First-principles data

BaTiN₂ in P4/nmm, No. 129, free carriers (electrons) by HSE06 + spin-orbit coupling -> maximum PF/τ at 300 K 7.1 ×10¹⁰ W/(m K² s), maximum PF/τ at 600 K 14 ×10¹⁰ W/(m K² s), maximum PF/τ at 900 K 19 ×10¹⁰ W/(m K² s)
ScRu₆P₄ in P-6m2, No. 187, (0001) slab, Ru₃P₃-terminated, with ScRu₃P beneath by r2SCAN -> workfunction 4.9 eV
NbAlB in Cmcm, No. 63 by r2SCAN -> Nb-site Vzz -5.05 ×10²¹ V/m², asymmetry parameter η of the Nb EFG tensor 0.60, absolute value of the nuclear quadrupole coupling constant of niobium 39.1 MHz, highest Nb NQR frequency 6.32 MHz, Al-site Vzz -1.05 ×10²¹ V/m², asymmetry parameter η of the Al EFG tensor 0.38
MgScNO in Pbcm, No. 57 by DD-r2SCANH -> theoretical band-gap energy 3.3 eV
Ba₂Al₇Ge in P-4m2, No. 115 by r2SCAN -> average QTAIM charge of Ba 1.18 e, average QTAIM charge of Al -0.14 e, average QTAIM charge of Ge -1.40 e
yttrium dititanate (Y₂Ti₂O₇) in C2/m, No. 12 by HSE06 -> theoretical direct gap Eg^dir 5.74 eV, theoretical energy gap including spin-orbit interaction 5.66 eV
ScTiCo4Al2 in P4/mmm by r2SCAN -> Sc-site Vzz 0.26 ×10²¹ V/m², asymmetry parameter η of the Sc EFG tensor 0.21, absolute value of the nuclear quadrupole coupling constant of scandium 1.38 MHz, highest Sc NQR frequency 0.295 MHz, Ti-site Vzz 0.37 ×10²¹ V/m², asymmetry parameter η of the Ti EFG tensor 0.83
tungsten difluoride dioxide (WO₂F₂) in Cmcm, No. 63 by r2SCAN+rVV10 -> W RMS displacement per axis at 0 K 0.028 Å, O RMS displacement per axis at 0 K 0.059 Å, F RMS displacement per axis at 0 K 0.062 Å